DFT results

niobium manganese phosphide (Nb3MnP4) (space group Pnnm, No. 58)
functional: r²SCAN+rVV10
unit cell volume (16 atoms): 253.6 Å³

Ba2GeO4 (space group Ama2, No. 40)
functional: DFT (PBEsol)
unit-cell volume (28 atoms): 491.4 Å³
volume per atom: 17.55 Å³

Bi2Hg3S2Cl8 (space group C2/m, No. 12)
functional: r²SCAN+D3
cell volume V: 799.8 Å³
number of formula units Z: 2

iron vanadium oxide (Fe5V3O12) (space group C2, No. 5)
functional: r²SCAN+U
unit cell volume: 437.2 Å³
number of formula units Z: 2
volume per atom: 10.93 Å³

SbInS2Te (space group Imm2)
functional: PET-OMat-S (machine-learned potential)
unit cell volume: 711.2 Å³
number of formula units Z: 4
volume per atom: 35.56 Å³

Sr4CrFeO6 (space group C2/m)
functional: DFT (PBEsol)
remark: doubtful
volume of the unit cell (24 atoms): 338.5 Å³

half-Heusler LuNiSb (space group F-43m, No. 216)
functional: DFT (PBE)
unit-cell volume (Z = 4): 247.6 Å³

copper nickel hydride (CuNiH3) (space group Pm-3m, No. 221)
functional: hybrid DFT (HSE06)
unit cell volume (5 atoms): 32.96 Å³

titanium gallium antimonide (Ti5GaSb2) (space group I4/mcm, No. 140)
functional: DFT (r2SCAN)
cell volume V: 563.5 Å³
number of atoms in the cell: 32

Ga3PBiSb (space group P3m1, No. 156)
functional: DFT-LDA
volume of the conventional unit cell: 155.2 Å³
number of atoms in the cell: 6

Au4Sb4P8IF47 (space group P1)
functional: HSE06+D3
cell volume V: 1078 Å³
number of formula units Z: 1

Cd3HgTe4 (space group Amm2)
functional: MS-PBEl
volume of the conventional unit cell: 598.5 Å³
number of formula units Z: 2